Computed values

SevenNet-0 (machine-learned potential) gives NiAgCu6 (space group P2/m) a unit cell volume of 100.2 Å³ and a number of formula units Z of 1.

PBE gives barium indium niobate (space group P4/mmm) a unit cell volume of 149.1 Å³, a number of atoms in the cell of 10 and a volume per atom of 14.91 Å³.

GFN1-xTB (tight binding) predicts that Ge3Si (space group P-4m2) has a unit cell volume (4 atoms) of 94.88 Å³.

HSE06 predicts that ytterbium arsenate (space group I41/amd) has a volume of the conventional unit cell (Z = 4) of 300.3 Å³ and a volume per atom of 12.51 Å³.

PBEsol gives antimony(III) oxide (space group Pccn) a volume of the conventional unit cell (Z = 4) of 329.2 Å³.

r²SCAN predicts that ScOs3B2 (space group P6/mmm) has a unit cell volume of 76.92 Å³, a number of atoms in the cell of 6 and a volume per atom of 12.82 Å³.

r2SCAN+U predicts that Ca5VO6 (space group C2/m) has a conventional cell volume (Z = 2) of 313.2 Å³.

mBEEF predicts that Pb5S2Se3 (space group I4/mmm) has a conventional cell volume of 568.7 Å³ and a number of atoms in the cell of 20.

r2SCAN+U predicts that Ca2Mn3O8 (space group C2/m) has a unit-cell volume of 300.0 Å³ and a number of formula units Z of 2.

PBEsol predicts that VCu2Ge (space group P4/mmm) has a conventional cell volume of 50.49 Å³ and a number of formula units Z of 1.

HSE06 predicts that Cu2MgSiSe3S (space group Cm) has a volume of the unit cell of 341.6 Å³ and a number of atoms in the cell of 16.

r2SCAN+SOC predicts that Sc2TiRh3 (space group P4/mmm) has a volume of the conventional unit cell of 95.95 Å³ and a number of formula units Z of 1.

r²SCAN predicts that Ca5Re2N6 (space group C2/c) has a unit cell volume of 812.2 Å³ and a number of formula units Z of 4.

r²SCAN gives Heusler NbCo2Al a cell volume of 209.7 Å³, a number of formula units Z of 4 and a volume per atom of 13.11 Å³.

r2SCAN-L predicts that Mo4GaGeC2 (space group P-6m2) has a conventional cell volume (Z = 1) of 107.5 Å³ and a volume per atom of 13.43 Å³.

r2SCAN+rVV10 gives CuNbMo2Se6 (space group P2/m) a unit cell volume (Z = 4) of 789.6 Å³.

r²SCAN predicts that EuAuGe (space group R32) has a unit-cell volume (hexagonal axes, Z = 9) of 616.7 Å³.

PBEsol predicts that aluminum (space group Fm-3m) has a unit cell volume of 64.71 Å³, a number of atoms in the cell of 4 and a volume per atom of 16.18 Å³.

LDA gives trigonal selenium a volume of the unit cell of 70.64 Å³, a number of atoms in the cell of 3 and a volume per atom of 23.55 Å³.

PBE predicts that MgScGaO4 (space group R3m) has a unit cell volume (hexagonal axes, 21 atoms) of 242.9 Å³ and a volume per atom of 11.57 Å³.

SevenNet-l3i5 (machine-learned potential) predicts that ThOsH6 (space group R-3m) has a unit cell volume (hexagonal axes) of 216.4 Å³ and a number of formula units Z of 3.

HSE06 gives LaLuScCd3 (space group I4/mmm) a unit-cell volume (Z = 4) of 617.8 Å³ and a volume per atom of 25.74 Å³.

HSEsol predicts that CuIn17Sb6S36 (space group Pm) has a unit cell volume (60 atoms) of 1364 Å³.

r²SCAN predicts that titanium(IV) sulfide (space group P-3m1) has a unit-cell volume (3 atoms) of 60.60 Å³ and a volume per atom of 20.20 Å³.